Y<sub>2</sub>CoGe (space group Amm2, orthorhombic) by r²SCAN => occupation n_4d per Y atom 2.1, centre of gravity of the occupied Y 4d states with respect to the Fermi energy -1.68 eV, occupation n_3d per Co atom 7.8, centre of gravity of the occupied Co 3d states with respect to the Fermi energy -1.96 eV, occupation n_4s per Ge atom 1.4, centre of gravity of the occupied Ge 4s states with respect to the Fermi energy -8.49 eV
Pd<sub>4</sub>AgO<sub>8</sub> (space group C2/m, monoclinic), F<sub>O</sub> (site 2 of 3), 1 in every 16 substituted by r²SCAN => substitution energy E<sub>sub</sub> -1.40 eV